Computed values

| compound | space group | theory | result |
|---|---|---|---|
| C8 Nb5 W3 | I4/mmm, No. 139 | PET-OMat-S (machine-learned potential) | unit cell volume 353.8 Å³; number of atoms in the cell 32 |
| cadmium metastannate | C2/m, No. 12 | SevenNet-l3i5 (machine-learned potential) | unit cell volume (Z = 4) 286.0 Å³; volume per atom 14.30 Å³ |
| Ni4 Ta1 Zn1 | F-43m, No. 216 | MACE-MPA-0 (machine-learned potential) | unit cell volume 295.9 Å³; number of atoms in the cell 24 |
| Cr2 Lu1 Si2 | I4/mmm, No. 139 | r2SCAN meta-GGA | unit cell volume 162.5 Å³; number of atoms in the cell 10 |
| melilite-type Nd<sub>2</sub>Be<sub>2</sub>SiO<sub>7</sub> | - | r2SCAN meta-GGA | unit cell volume (24 atoms) 271.9 Å³; volume per atom 11.33 Å³ |
| Au1 Sc1 Sn5 | P4/mmm, No. 123 | DFT (PBEsol) | unit cell volume (7 atoms) 171.8 Å³ |
| Hf3 La2 | Cmcm, No. 63 | r2SCAN meta-GGA | unit cell volume 576.8 Å³; number of atoms in the cell 20 |
| Ru1 Zr4 | I4/m, No. 87 | r2SCAN meta-GGA | unit cell volume (10 atoms) 207.2 Å³ |
| S3 Sb4 Te3 | C2/m, No. 12 | DFT-LDA | unit cell volume 540.5 Å³; number of formula units Z 2; volume per atom 27.02 Å³ |
| lanthanum disilicide | P6/mmm, No. 191 | DFT-LDA | unit cell volume (3 atoms) 61.77 Å³ |
| Cs1 N12 Sr6 | I4/mmm, No. 139 | r²SCAN+rVV10 | unit cell volume (Z = 2) 657.8 Å³ |
| B1 C9 V10 | P3m1, No. 156 | DFT (PBE) | unit cell volume (Z = 1) 208.4 Å³ |
| Y2GeI2 | R-3m | MACE-MPA-0+D3(BJ) (machine-learned potential) | unit cell volume (hexagonal axes) 470.4 Å³; number of atoms in the cell 15 |
| ordered AlP<sub>0.4</sub>As<sub>0.2</sub>Sb<sub>0.4</sub> | Cm, No. 8 | r2SCAN meta-GGA | unit cell volume (40 atoms) 968.5 Å³; volume per atom 24.21 Å³ |
| Al2 S5 Sr1 Zn1 | Pna2<sub>1</sub>, No. 33 | r2SCAN meta-GGA | unit cell volume 824.0 Å³; number of atoms in the cell 36; volume per atom 22.89 Å³ |
| Al9 Mo2 Ta1 Ti4 | Pmmm, No. 47 | DFT (PBE) | unit cell volume 254.0 Å³; number of atoms in the cell 16 |
| Cd1 Pb1 S1 Se1 | R3m, No. 160 | r²SCAN+rVV10 | unit cell volume (hexagonal axes) 337.4 Å³; number of formula units Z 3 |
| Co1 Hf4 Pt3 | Pm, No. 6 | HSE06 hybrid DFT | unit cell volume (Z = 1) 143.6 Å³; volume per atom 17.95 Å³ |
| Cu4SiGeTe6 | Cm | DFT (PBEsol) | unit cell volume 619.0 Å³; number of formula units Z 2 |
| Ir1 Mg3 | P6<sub>3</sub>/mmc, No. 194 | DFT (PBE) | unit cell volume 150.5 Å³; number of atoms in the cell 8; volume per atom 18.81 Å³ |
| I1 P6 Tl1 | C2, No. 5 | r²SCAN+rVV10 | unit cell volume 816.3 Å³; number of formula units Z 4 |
| Au1 Na1 S1 | P6<sub>3</sub>/mmc, No. 194 | PET-MAD-S 1.6 (machine-learned potential) | unit cell volume (6 atoms) 124.2 Å³; volume per atom 20.69 Å³ |
| titanium(II) bromide | P-3m1, No. 164 | PBE+D3 | unit cell volume 71.73 Å³; number of formula units Z 1 |
| Ba1 F1 Sb1 Zn1 | P4/nmm, No. 129 | r²SCAN+rVV10 | unit cell volume 189.5 Å³; number of formula units Z 2 |